Ba2WO5 [Pnma], +3.6% uniaxial strain along [100] by r²SCAN → first-shell W bond distance (max.) 2.111 angstrom, average lateral strain -0.816 %